Computed values

Task: estimate the r2SCAN meta-GGA result for VTiN2 (space group P4/mmm, No. 123).
Answer: heat capacity per unit mass at room temperature 0.599 kJ/(kg K) and Cel 1.2 J/(mol K)

Q: What does r2SCAN meta-GGA give for Cu2YGe2 (space group I4/mmm, No. 139)?
A: The heat capacity per unit mass at room temperature is 0.338 kJ/(kg K) and the Cel is 1.0 J/(mol K).

Q: What does r2SCAN meta-GGA give for hexagonal HfB2?
A: The heat capacity per unit mass at room temperature is 0.245 kJ/(kg K) and the Cel is 0.3 J/(mol K).

Task: estimate the r2SCAN meta-GGA result for WMo3 (space group Fm-3m).
Answer: heat capacity per unit mass at room temperature 0.201 kJ/(kg K) and Cel 1.6 J/(mol K)

Q: What does r2SCAN meta-GGA give for Fe2MnAl (space group I4mm)?
A: The heat capacity per unit mass at room temperature is 0.487 kJ/(kg K) and the Cel is 2.0 J/(mol K).

Q: What does r2SCAN meta-GGA give for Sn7Ru3 (space group Im-3m, No. 229)?
A: The heat capacity per unit mass at room temperature is 0.218 kJ/(kg K) and the Cel is 3 J/(mol K).

Q: What does r2SCAN+rVV10 give for delta-Sb2Te?
A: The heat capacity per unit mass at room temperature is 0.201 kJ/(kg K) and the Cel is 0.3 J/(mol K).

Q: What does r2SCAN+rVV10 give for Cu2Bi2YO4Se2 (space group I4/mmm, No. 139)?
A: The heat capacity per unit mass at room temperature is 0.289 kJ/(kg K) and the Cel is 2 J/(mol K).

Task: estimate the r2SCAN meta-GGA result for NbO (space group Pm-3m, No. 221).
Answer: heat capacity per unit mass at room temperature 0.376 kJ/(kg K) and Cel 0.4 J/(mol K)

Q: What does r2SCAN meta-GGA give for β-Ta (space group P-421m, No. 113)?
A: The heat capacity per unit mass at room temperature is 0.137 kJ/(kg K) and the Cel is 0.5 J/(mol K).

Task: estimate the r2SCAN meta-GGA result for CaIrO3 (space group Cmcm).
Answer: heat capacity per unit mass at room temperature 0.353 kJ/(kg K) and Cel 1.0 J/(mol K)

Q: What does r2SCAN meta-GGA give for Ta3B4 (space group Immm, No. 71)?
A: The heat capacity per unit mass at room temperature is 0.215 kJ/(kg K) and the Cel is 1.4 J/(mol K).